When Sr3CaCu2O6 in Cm is calculated with r²SCAN and HSE06 (remark: signs depend on the cell's orientation), the piezoelectric stress coefficient (e31) is -0.04 C/m², the piezoelectric stress coefficient (e32) is -0.04 C/m², the piezoelectric stress coefficient (e33) is -0.01 C/m² and the piezoelectric stress coefficient (e35) is -0.02 C/m².

When SnV$_4$O$_{12}$ in No. 5 is calculated with r2SCAN meta-GGA (remark: signs depend on the cell's orientation), the piezoelectric stress coefficient (e14) is -0.07 C/m², the piezoelectric stress coefficient (e16) is 0.07 C/m², the piezoelectric stress coefficient (e21) is -0.22 C/m², the piezoelectric stress coefficient (e22) is 0.35 C/m², the piezoelectric stress coefficient (e23) is 0.19 C/m² and the piezoelectric stress coefficient (e25) is -0.01 C/m².